Simulation summary

Q: What does r²SCAN+rVV10 give for BaTh2ZnP4 (Cmcm, #63)?
A: The cell volume per atom is 26.0 Å³/atom.

Task: estimate the HSE06 hybrid DFT result for F on S's site in GeS (P21/m) (remark: The perfect crystal gains by a distortion that a defect or a carrier set off in another calculation, so it is probably unstable at 0 K, and these numbers are for the undistorted form).
Answer: (0/1+) charge transition level above the VBM 0.47 eV and (0/1+) charge transition level below the CBM 0.00 eV

Task: estimate the CHGNet 0.3.0 (machine-learned potential) result for Au2CrO2 (P-3m1, #164) (+1% biaxial strain in the (0001) plane, other dimensions held).
Answer: frequency of the lowest Γ-point optical mode (negative values denote imaginary frequencies) -31.19 cm-1

Task: estimate the r²SCAN+rVV10 with HSE06 band edges result for Sb2Te(0001) deposited on MgAl2Se4(0001) (remark: this method failed a lab check: a barrier's change between two metals on one substrate).
Answer: n-type Schottky barrier height 1.15 eV and p-type Schottky barrier height 0.81 eV

Task: estimate the r²SCAN+rVV10 result for C13H14N6O3 (P-1, #2).
Answer: d_NN(C–H) 1.08 Å, nearest-neighbour N–N distance 1.13 Å, d_NN(C–O) 1.21 Å, nearest-neighbour C–C distance 1.38 Å and d_NN(C–N) 1.45 Å

Q: What does HSE06+D3(BJ) give for In substituting for Sn (next to 6 Se) in Sn2Ge2S3Se5 (P3m1) (1 in 6)?
A: The computed largest energy gap near the Fermi level is 0.200 eV and the computed energy gap between occupied and unoccupied states is 0.000 eV.

Task: estimate the HSE06 hybrid DFT result for PtCoSi (P4/nmm, #129).
Answer: frequency of the lowest Γ-point optical mode (negative values denote imaginary frequencies) 94.66 cm-1

Q: What does GW (G0W0@r²SCAN) give for infinite-layer SrFeO2?
A: The computed band gap is 0.97 eV.

Q: What does HSE06 hybrid DFT give for the CaBiO2I(100) surface (I4mm, #107) (6.0 Å film)?
A: The valence band maximum below the vacuum level is 4.57 eV.

Task: estimate the r²SCAN+rVV10 result for R-3c Ga2O3(01-12) on Pnma LaGaO3(110).
Answer: work per unit area to separate the interface into two free surfaces 1.84 J m-2, shortest film–substrate distance 1.89 Å and interfacial dipole energy 0.87 eV

Task: estimate the r2SCAN meta-GGA result for Ba2B10O17 (P-1, #2).
Answer: m*_DOS (electrons) 0.68 m₀, 300 K effective density of conduction-band states N_C 1.4e+19 per cm³, gap to the next-higher conduction band 0.08 eV, hole mass 7.8 m₀, DOS effective mass m*_DOS (holes) 6.3 m₀ and N_v at room temperature 3.9e+20 per cm³

Q: What does r²SCAN+U give for γ′-V2O5 (Pnma, #62) (temperature: 300)?
A: The r²SCAN+U Boltzmann transport lattice thermal conductivity κ_lat along [001] at room temperature is 1.66 W/m-K.
Measurements on V2O5 (Pmmn) find a thermal conductivity of 4.4 W/(m K) (298 K).